First-principles data

| Compound | Space group | Theory | Result |
|---|---|---|---|
| monoclinic Mg3ZnSi2O8 | Cm, No. 8 | r2SCAN | unit cell volume 244.8 Å³; number of atoms in the cell 28 |
| CsLaCuO3 | C2/m | r2SCAN | unit cell volume (24 atoms) 417.1 Å³; volume per atom 17.38 Å³ |
| Cs2SnI6 double perovskite | - | revPBE | unit cell volume 2012 Å³; number of atoms in the cell 36 |
| TcSi24O47 | P1 | r2SCAN | unit cell volume (Z = 1) 925.2 Å³ |